First-principles data

AgMgGaF6 (Imma); DFT (r2SCAN); volume of the unit cell 526.3 Å³; number of formula units Z 4
AsTe2 (C2/m); PET-OMat-S (machine-learned potential); unit cell volume 360.7 Å³; number of atoms in the cell 12
C1 In1 V3 (Cmcm, No. 63); DFT (r2SCAN); volume of the conventional unit cell 273.6 Å³; number of atoms in the cell 20
Al1 C1 Ti2 (R-3m, No. 166); DFT-LDA; cell volume V (hexagonal axes) 159.5 Å³; number of atoms in the cell 12; volume per atom 13.29 Å³
B1 Pd2 (Pnnm, No. 58); optPBE-vdW; volume of the unit cell (6 atoms) 78.42 Å³
orthorhombic silver indium diselenide; hybrid DFT (HSE06); cell volume V (16 atoms) 453.2 Å³; volume per atom 28.33 Å³
F2 S3 Sn1 Sr2 (Pnma, No. 62); HSEsol; conventional cell volume 649.9 Å³; number of atoms in the cell 32; volume per atom 20.31 Å³
Be1 Mg1 Se2 (Cm, No. 8); PET-OMat-S (machine-learned potential); unit cell volume 348.1 Å³; number of atoms in the cell 16
BaMg2FeH8 (P-3m1); DFT (PBEsol); unit cell volume (Z = 1) 120.3 Å³
Pu1 S3 Tl2 (P21/m, No. 11); r2SCAN+rVV10; volume of the conventional unit cell 328.8 Å³; number of formula units Z 2
Er1 N2 Nb1 (P63/mmc, No. 194); r2SCAN+rVV10; unit cell volume (Z = 2) 94.64 Å³; volume per atom 11.83 Å³
Al1 Au4 S2 (P-3, No. 147); DFT (r2SCAN); unit cell volume 373.0 Å³; number of atoms in the cell 21; volume per atom 17.76 Å³
Pt2 S3 Se1 (P-3m1, No. 164); rev-vdW-DF2; unit cell volume 234.0 Å³; number of atoms in the cell 12; volume per atom 19.50 Å³
Ge1 Mo1 Pt1 (P21/m, No. 11); PET-OMat-S (machine-learned potential); unit cell volume 94.44 Å³; number of formula units Z 2
L12 Ag3Au; MACE-MPA-0 (machine-learned potential); unit cell volume 71.85 Å³; number of atoms in the cell 4
Mg2Cd2S3Se (P4/mmm); WC; cell volume V 155.1 Å³; number of formula units Z 1; volume per atom 19.39 Å³
Cr1 In2 Ir2 Ni1 Ti2 (P-4m2, No. 115); BEEF-vdW; cell volume (8 atoms) 125.6 Å³; volume per atom 15.70 Å³
Ba2 S3 Si1 Te1 (Cc, No. 9); PET-OMat-S (machine-learned potential); cell volume V 876.6 Å³; number of formula units Z 4; volume per atom 31.31 Å³
strontium monoaluminate (Pc, No. 7); DFT (r2SCAN); conventional cell volume 210.7 Å³; number of formula units Z 2
Se4 Sn1 Zr1 (P-4m2, No. 115); DFT (PBEsol); volume of the conventional unit cell 146.7 Å³; number of formula units Z 1; volume per atom 24.45 Å³
Ge6 Sc1 Te2 (R-3m, No. 166); DFT (r2SCAN); unit cell volume (hexagonal axes) 1404 Å³; number of atoms in the cell 54; volume per atom 26.00 Å³
Ca3 O9 Si2 Zr1 (P21/c, No. 14); DFT (r2SCAN); volume of the unit cell 782.4 Å³; number of atoms in the cell 60; volume per atom 13.04 Å³
Cu1 Ge1 Y1 (P63mc, No. 186); DFT (PBEsol); volume of the conventional unit cell 109.9 Å³; number of formula units Z 2
Ag3 Bi2 Cs3 (P-6m2, No. 187); DFT-LDA; unit-cell volume 282.9 Å³; number of atoms in the cell 8